With PBEsol+DMFT, we obtain for Ti₄InC₂As [P-6m2, no. 187] an electronic specific-heat coefficient γ of 10.080 mJ/(mol K²).